With r2SCAN, we obtain for HfIrSn (No. 216) a density of 12.81 g/cc, a cohesive energy of 6.38 eV/atom and a DOS at EF of 1.18 per eV per atom.

With r2SCAN+rVV10, we obtain for Ag2HgS2 (No. 15) a density of 6.66 g/cc and a cohesive energy of 2.74 eV/atom. As measured, Ag2HgS2 (imiterite, P21/c) has a density of 7.846 g/cm³ (calculated from cell, X-ray).

Calculations on ZrNb6Zn (Pmmm) with r2SCAN yield a density of 8.17 g/cc and a DOS at EF of 1.088 per eV per atom.

With PBE, we obtain for caesium hexabromoniobate(V) (No. 148) a density of 3.77 g/cc, an energy above the convex hull of competing phases of -30 meV per atom and a cohesive energy of 3.15 eV/atom.

Calculations on NaMnBi (No. 63) with r2SCAN+rVV10 yield a density of 6.32 g/cc, an energy above the convex hull of competing phases of 53 meV per atom and a cohesive energy of 2.66 eV/atom.

Calculations on AgBI4 (No. 41) with r2SCAN+rVV10 yield a density of 4.86 g/cc.

With r2SCAN+U, we obtain for α-quartz germanium oxide a density of 4.26 g/cc. Experimentally, GeO2 (P3121) has a density of 4.2797 g/cm³ (α-quartz type, 299 K, X-ray density).

Calculations on Y2Ni2PbBi (No. 115) with r2SCAN yield a density of 8.75 g/cc, an energy above the convex hull of competing phases of 22 meV per atom, a cohesive energy of 4.39 eV/atom and a DOS at EF of 0.69 per eV per atom.

With r2SCAN+rVV10, we obtain for Ca2CrN3 (P-1) a density of 3.59 g/cc, an energy above the convex hull of competing phases of -15 meV per atom and a cohesive energy of 4.97 eV/atom.

With r2SCAN, we obtain for ThZrO4 (No. 115) a density of 8.35 g/cc, an energy above the convex hull of competing phases of 130 meV per atom and a cohesive energy of 7.67 eV/atom.

Calculations on TeO2 (P21) with r2SCAN yield a density of 5.56 g/cc, an energy above the convex hull of competing phases of 18 meV per atom and a cohesive energy of 3.69 eV/atom. In the lab, TeO2 (P41212) shows a cohesive energy of 3.57 eV per atom (heats of formation). In the lab, TeO2 (paratellurite, P41212) shows a density of 5.99 g/cm³ (298 K).

With PBEsol, we obtain for Li3Pd2Bi2 (R3m) a density of 8.35 g/cc and a DOS at EF of 0.39 per eV per atom.

Calculations on cotunnite-type PbBr2 (Pnma) with r2SCAN yield a density of 6.44 g/cc and a cohesive energy of 2.89 eV/atom. As measured, it has a density of 6.66 g/cm³ (given as specific gravity) and a cohesive energy of 2.4 eV per atom.

With r2SCAN, we obtain for RbNpO3 (No. 221) a density of 7.69 g/cc, an energy above the convex hull of competing phases of 53 meV per atom and a cohesive energy of 5.68 eV/atom.

Calculations on Sr2FeOsO6 (No. 2) with r2SCAN yield a density of 6.78 g/cc, an energy above the convex hull of competing phases of 58 meV per atom and a cohesive energy of 5.51 eV/atom.

With r2SCAN+U, we obtain for Co3Fe6Ge3O16 (No. 8) a density of 5.50 g/cc.

Calculations on double perovskite Ba2InSbO6 with PBE yield a density of 6.85 g/cc, an energy above the convex hull of competing phases of -30 meV per atom and a cohesive energy of 4.85 eV/atom. When Ba2InSbO6 (tetragonal) is measured, the density is 7.33 g/cm³.

Calculations on ScNiAl (No. 189) with r2SCAN yield a density of 4.61 g/cc, a cohesive energy of 4.73 eV/atom and a DOS at EF of 0.84 per eV per atom.

With r2SCAN+D4, we obtain for RhSbSe (Pmn21) a density of 8.18 g/cc and an energy above the convex hull of competing phases of 19 meV per atom. When RhSbSe (pyrite-type derivative) is measured, the density is 8.56 g/cm³ (298 K, ordered, X-ray density).

Calculations on CoAlO4H2 (No. 166) with r2SCAN+rVV10 yield a density of 4.18 g/cc, an energy above the convex hull of competing phases of 19 meV per atom and a cohesive energy of 5.00 eV/atom.

With r2SCAN, we obtain for A15 triniobium germanide a density of 8.56 g/cc, an energy above the convex hull of competing phases of 42 meV per atom, a cohesive energy of 6.13 eV/atom and a DOS at EF of 1.34 per eV per atom. Experiment gives it a density of 8.47 g/cm³ (β-W type, X-ray density).

With r2SCAN, we obtain for LaNi (Cmcm) a density of 7.22 g/cc, an energy above the convex hull of competing phases of -16 meV per atom, a cohesive energy of 4.56 eV/atom and a DOS at EF of 0.79 per eV per atom.

With r2SCAN, we obtain for Pd3InH (No. 221) a density of 10.92 g/cc, an energy above the convex hull of competing phases of -27 meV per atom, a cohesive energy of 3.88 eV/atom and a DOS at EF of 0.10 per eV per atom.

With r2SCAN+rVV10, we obtain for La2(CN2)3 (No. 167) a density of 3.13 g/cc and a cohesive energy of 6.37 eV/atom.